Compound, Space group, Theory, Result
LaAg₄Al₂, "I4/mmm, #139", r²SCAN, volume of the unit cell 269.9 Å³; number of formula units Z 2
Ni₆Al₇In₂, "R3, #146", PET-OMat-S (machine-learned potential), "volume of the unit cell (hexagonal axes, 45 atoms) 662.0 Å³; volume per atom 14.71 Å³"
Co₂Al₃, "P-3m1, #164", HSE, volume of the unit cell 65.78 Å³; number of formula units Z 1
Bi2ScTiO6, I4/m, GGA-PBE, volume of the unit cell 256.9 Å³; number of formula units Z 2